Calculated properties

## Fr4CmO4 [C2/m]
HSE06 hybrid DFT results
calculated minimum direct band gap: 1.93 eV
calculated SOC-corrected band gap: 1.79 eV

## I₄RaSr [R-3m]
HSE06 hybrid DFT results
calculated minimum direct band gap: 4.31 eV
calculated SOC-corrected band gap: 4.25 eV
calculated min. direct gap (incl. SOC): 4.25 eV

## C₁₁H₉NO₄ [P2₁]
HSE06 hybrid DFT results
calculated minimum direct band gap: 4.06 eV
calculated SOC-corrected band gap: 4.06 eV

## GeRuSe [Pmn2₁]
r2SCAN meta-GGA results
calculated minimum direct band gap: 0.91 eV

## K₂MnO₇V₂ [C2/c]
HSE06 hybrid DFT results
calculated minimum direct band gap: 2.86 eV

## Br₃ClZr₂ [Pmn2₁]
HSE06 hybrid DFT results
calculated minimum direct band gap: 1.03 eV
calculated SOC-corrected band gap: 1.01 eV

## Cs₂F₁₂Mo₃Tl [C2/m]
HSE06 hybrid DFT results
calculated minimum direct band gap: 3.40 eV

## AgGeH2F8 [P-1]
HSE06 hybrid DFT results
calculated minimum direct band gap: 3.21 eV